Computed values

crystal	symmetry	method	result	experimental value
rock salt yttrium monoselenide (YSe)	Fm-3m, No. 225	r2SCAN meta-GGA	isochoric heat capacity (50 K) 19.0 J/(mol K); isochoric heat capacity (100 K) 36.0 J/(mol K); isochoric heat capacity (200 K) 45.6 J/(mol K); isochoric heat capacity (298 K) 47.8 J/(mol K); isochoric heat capacity (600 K) 49.4 J/(mol K); isochoric heat capacity (1000 K) 49.8 J/(mol K)	-
SnGeS3	P21/c	r2SCAN+rVV10	isochoric heat capacity (50 K) 38.5 J/(mol K); isochoric heat capacity (100 K) 71.0 J/(mol K); isochoric heat capacity (200 K) 102.0 J/(mol K); isochoric heat capacity (298 K) 113.0 J/(mol K); isochoric heat capacity (600 K) 121.5 J/(mol K); isochoric heat capacity (1000 K) 123.5 J/(mol K)	-
SnMnTeO6	P-31c, No. 163	r2SCAN+U	isochoric heat capacity (50 K) 23.4 J/(mol K); isochoric heat capacity (100 K) 63.9 J/(mol K); isochoric heat capacity (200 K) 127.8 J/(mol K); isochoric heat capacity (298 K) 165.6 J/(mol K); isochoric heat capacity (600 K) 206.1 J/(mol K); isochoric heat capacity (1000 K) 217.8 J/(mol K)	-
ZrOTe	P4/nmm, No. 129	r2SCAN+rVV10	isochoric heat capacity (50 K) 18.3 J/(mol K); isochoric heat capacity (100 K) 37.5 J/(mol K); isochoric heat capacity (200 K) 56.4 J/(mol K); isochoric heat capacity (298 K) 64.8 J/(mol K); isochoric heat capacity (600 K) 72.0 J/(mol K); isochoric heat capacity (1000 K) 73.8 J/(mol K)	-
strontium zirconium selenide (SrZrSe3)	Pnma, No. 62	r2SCAN+rVV10	isochoric heat capacity (50 K) 49.0 J/(mol K); isochoric heat capacity (100 K) 91.5 J/(mol K); isochoric heat capacity (200 K) 114.5 J/(mol K); isochoric heat capacity (298 K) 120.0 J/(mol K); isochoric heat capacity (600 K) 123.5 J/(mol K); isochoric heat capacity (1000 K) 124.5 J/(mol K)	-
IrAsTe	P213, No. 198	r2SCAN meta-GGA	isochoric heat capacity (50 K) 16.8 J/(mol K); isochoric heat capacity (100 K) 45.0 J/(mol K); isochoric heat capacity (200 K) 64.8 J/(mol K); isochoric heat capacity (298 K) 70.2 J/(mol K); isochoric heat capacity (600 K) 73.5 J/(mol K); isochoric heat capacity (1000 K) 74.4 J/(mol K)	-
HgCu2O4	I41/a, No. 88	r2SCAN meta-GGA	isochoric heat capacity (50 K) 27.3 J/(mol K); isochoric heat capacity (100 K) 61.6 J/(mol K); isochoric heat capacity (200 K) 108.5 J/(mol K); isochoric heat capacity (298 K) 135.1 J/(mol K); isochoric heat capacity (600 K) 162.4 J/(mol K); isochoric heat capacity (1000 K) 170.1 J/(mol K)	-
IrGd6O12	R-3, No. 148	r2SCAN meta-GGA	isochoric heat capacity (50 K) 74 J/(mol K); isochoric heat capacity (100 K) 177 J/(mol K); isochoric heat capacity (200 K) 315 J/(mol K); isochoric heat capacity (298 K) 384 J/(mol K); isochoric heat capacity (600 K) 446 J/(mol K); isochoric heat capacity (1000 K) 464 J/(mol K)	-
chromium diantimonide (CrSb2)	Pnnm, No. 58	r2SCAN meta-GGA	isochoric heat capacity (50 K) 26.7 J/(mol K); isochoric heat capacity (100 K) 51.9 J/(mol K); isochoric heat capacity (200 K) 67.2 J/(mol K); isochoric heat capacity (298 K) 71.4 J/(mol K); isochoric heat capacity (600 K) 73.8 J/(mol K); isochoric heat capacity (1000 K) 74.4 J/(mol K)	heat capacity = 19.7 cal/(mol K) (298 K)
VMgO3	Cmcm, No. 63	r2SCAN+U	isochoric heat capacity (50 K) 10.0 J/(mol K); isochoric heat capacity (100 K) 30.5 J/(mol K); isochoric heat capacity (298 K) 89.0 J/(mol K); isochoric heat capacity (600 K) 113.0 J/(mol K); isochoric heat capacity (1000 K) 120.0 J/(mol K)	-
In5P3S3	Pmm2	r2SCAN+rVV10	isochoric heat capacity (50 K) 86 J/(mol K); isochoric heat capacity (100 K) 151 J/(mol K); isochoric heat capacity (200 K) 223 J/(mol K); isochoric heat capacity (298 K) 249 J/(mol K); isochoric heat capacity (600 K) 267 J/(mol K); isochoric heat capacity (1000 K) 272 J/(mol K)	-
RhPdAgO4	Imma, No. 74	r2SCAN meta-GGA	isochoric heat capacity (50 K) 23.8 J/(mol K); isochoric heat capacity (100 K) 52.5 J/(mol K); isochoric heat capacity (200 K) 103.6 J/(mol K); isochoric heat capacity (298 K) 133.0 J/(mol K); isochoric heat capacity (600 K) 162.4 J/(mol K); isochoric heat capacity (1000 K) 170.1 J/(mol K)	-
ZnHo2S4	Pnma, No. 62	r2SCAN meta-GGA	isochoric heat capacity (50 K) 48.3 J/(mol K); isochoric heat capacity (100 K) 100.8 J/(mol K); isochoric heat capacity (200 K) 147.0 J/(mol K); isochoric heat capacity (298 K) 161.0 J/(mol K); isochoric heat capacity (600 K) 170.8 J/(mol K); isochoric heat capacity (1000 K) 173.6 J/(mol K)	-
ZnMnInS4	Imma	r2SCAN meta-GGA	isochoric heat capacity (50 K) 40.6 J/(mol K); isochoric heat capacity (100 K) 95.9 J/(mol K); isochoric heat capacity (200 K) 144.9 J/(mol K); isochoric heat capacity (298 K) 160.3 J/(mol K); isochoric heat capacity (600 K) 170.8 J/(mol K); isochoric heat capacity (1000 K) 172.9 J/(mol K)	-
La2SiO4Se	Pbcm, No. 57	r2SCAN meta-GGA	isochoric heat capacity (50 K) 37.6 J/(mol K); isochoric heat capacity (100 K) 80.0 J/(mol K); isochoric heat capacity (200 K) 128.0 J/(mol K); isochoric heat capacity (298 K) 152.8 J/(mol K); isochoric heat capacity (600 K) 183.2 J/(mol K); isochoric heat capacity (1000 K) 192.8 J/(mol K)	-
Fe2BaSe3	Pm, No. 6	r2SCAN+rVV10	isochoric heat capacity (50 K) 60.6 J/(mol K); isochoric heat capacity (100 K) 103.8 J/(mol K); isochoric heat capacity (200 K) 133.8 J/(mol K); isochoric heat capacity (298 K) 142.2 J/(mol K); isochoric heat capacity (600 K) 147.6 J/(mol K); isochoric heat capacity (1000 K) 148.8 J/(mol K)	-
K2P2O5F2	C2/c, No. 15	r2SCAN meta-GGA	isochoric heat capacity (50 K) 60 J/(mol K); isochoric heat capacity (100 K) 110 J/(mol K); isochoric heat capacity (200 K) 162 J/(mol K); isochoric heat capacity (298 K) 194 J/(mol K); isochoric heat capacity (600 K) 241 J/(mol K); isochoric heat capacity (1000 K) 261 J/(mol K)	-
NpLiRbCl6	P-31c, No. 163	r2SCAN+rVV10	isochoric heat capacity (50 K) 96.3 J/(mol K); isochoric heat capacity (100 K) 155.7 J/(mol K); isochoric heat capacity (200 K) 200.7 J/(mol K); isochoric heat capacity (298 K) 212.4 J/(mol K); isochoric heat capacity (600 K) 221.4 J/(mol K); isochoric heat capacity (1000 K) 223.2 J/(mol K)	-
Cr2ZrO8	Pmn21	r2SCAN meta-GGA	isochoric heat capacity (50 K) 50 J/(mol K); isochoric heat capacity (100 K) 98 J/(mol K); isochoric heat capacity (200 K) 163 J/(mol K); isochoric heat capacity (298 K) 198 J/(mol K); isochoric heat capacity (600 K) 245 J/(mol K); isochoric heat capacity (1000 K) 263 J/(mol K)	-
Y3O4Br	Cmcm	r2SCAN meta-GGA	isochoric heat capacity (50 K) 36.0 J/(mol K); isochoric heat capacity (100 K) 80.0 J/(mol K); isochoric heat capacity (200 K) 137.6 J/(mol K); isochoric heat capacity (298 K) 164.8 J/(mol K); isochoric heat capacity (600 K) 189.6 J/(mol K); isochoric heat capacity (1000 K) 196.0 J/(mol K)	-
CoSb2O6	P-31m	r2SCAN+U	isochoric heat capacity (50 K) 20.7 J/(mol K); isochoric heat capacity (100 K) 60.3 J/(mol K); isochoric heat capacity (200 K) 124.2 J/(mol K); isochoric heat capacity (298 K) 163.8 J/(mol K); isochoric heat capacity (600 K) 205.2 J/(mol K); isochoric heat capacity (1000 K) 216.9 J/(mol K)	-
Ba2P7Cl	P21/m, No. 11	r2SCAN+rVV10	isochoric heat capacity (50 K) 75 J/(mol K); isochoric heat capacity (100 K) 132 J/(mol K); isochoric heat capacity (200 K) 193 J/(mol K); isochoric heat capacity (298 K) 219 J/(mol K); isochoric heat capacity (600 K) 241 J/(mol K); isochoric heat capacity (1000 K) 246 J/(mol K)	-
ScLa3O6	Cmc21, No. 36	r2SCAN meta-GGA	isochoric heat capacity (50 K) 39 J/(mol K); isochoric heat capacity (100 K) 101 J/(mol K); isochoric heat capacity (200 K) 176 J/(mol K); isochoric heat capacity (298 K) 208 J/(mol K); isochoric heat capacity (600 K) 237 J/(mol K); isochoric heat capacity (1000 K) 245 J/(mol K)	-
GaReSi	P4/nmm, No. 129	r2SCAN meta-GGA	isochoric heat capacity (50 K) 11.1 J/(mol K); isochoric heat capacity (100 K) 35.1 J/(mol K); isochoric heat capacity (200 K) 58.5 J/(mol K); isochoric heat capacity (298 K) 66.3 J/(mol K); isochoric heat capacity (600 K) 72.6 J/(mol K); isochoric heat capacity (1000 K) 74.1 J/(mol K)	-
Hf3CeO8	P-1, No. 2	r2SCAN meta-GGA	isochoric heat capacity (50 K) 38 J/(mol K); isochoric heat capacity (100 K) 98 J/(mol K); isochoric heat capacity (200 K) 186 J/(mol K); isochoric heat capacity (298 K) 233 J/(mol K); isochoric heat capacity (600 K) 278 J/(mol K); isochoric heat capacity (1000 K) 292 J/(mol K)	-
Bi4Au3Gd3	I-43d, No. 220	r2SCAN+rVV10	isochoric heat capacity (50 K) 152 J/(mol K); isochoric heat capacity (100 K) 216 J/(mol K); isochoric heat capacity (200 K) 240 J/(mol K); isochoric heat capacity (298 K) 245 J/(mol K); isochoric heat capacity (600 K) 248 J/(mol K); isochoric heat capacity (1000 K) 249 J/(mol K)	-
Hf2TeS6	C2/m, No. 12	r2SCAN+rVV10	isochoric heat capacity (50 K) 56.7 J/(mol K); isochoric heat capacity (100 K) 121.5 J/(mol K); isochoric heat capacity (200 K) 185.4 J/(mol K); isochoric heat capacity (298 K) 205.2 J/(mol K); isochoric heat capacity (600 K) 219.6 J/(mol K); isochoric heat capacity (1000 K) 222.3 J/(mol K)	-
RbZn4As2P	P4/mmm	r2SCAN meta-GGA	isochoric heat capacity (50 K) 85.6 J/(mol K); isochoric heat capacity (100 K) 145.6 J/(mol K); isochoric heat capacity (200 K) 182.4 J/(mol K); isochoric heat capacity (298 K) 191.2 J/(mol K); isochoric heat capacity (600 K) 197.6 J/(mol K); isochoric heat capacity (1000 K) 198.4 J/(mol K)	-
VBaO3Cl	Pnma, No. 62	r2SCAN meta-GGA	isochoric heat capacity (50 K) 31.8 J/(mol K); isochoric heat capacity (100 K) 65.4 J/(mol K); isochoric heat capacity (200 K) 100.8 J/(mol K); isochoric heat capacity (298 K) 118.8 J/(mol K); isochoric heat capacity (600 K) 139.2 J/(mol K); isochoric heat capacity (1000 K) 145.8 J/(mol K)	-
In2F3	C2/m	r2SCAN meta-GGA	isochoric heat capacity (50 K) 40.5 J/(mol K); isochoric heat capacity (100 K) 75.0 J/(mol K); isochoric heat capacity (200 K) 105.0 J/(mol K); isochoric heat capacity (298 K) 115.0 J/(mol K); isochoric heat capacity (600 K) 122.0 J/(mol K); isochoric heat capacity (1000 K) 123.5 J/(mol K)	-
VAg3Se4	P-43m, No. 215	r2SCAN+rVV10	isochoric heat capacity (50 K) 79.2 J/(mol K); isochoric heat capacity (100 K) 136.8 J/(mol K); isochoric heat capacity (200 K) 177.6 J/(mol K); isochoric heat capacity (298 K) 188.8 J/(mol K); isochoric heat capacity (600 K) 196.8 J/(mol K); isochoric heat capacity (1000 K) 198.4 J/(mol K)	-
WScN3	R3c, No. 161	r2SCAN meta-GGA	isochoric heat capacity (50 K) 12.0 J/(mol K); isochoric heat capacity (100 K) 35.0 J/(mol K); isochoric heat capacity (200 K) 71.0 J/(mol K); isochoric heat capacity (298 K) 91.0 J/(mol K); isochoric heat capacity (600 K) 113.5 J/(mol K); isochoric heat capacity (1000 K) 120.5 J/(mol K)	-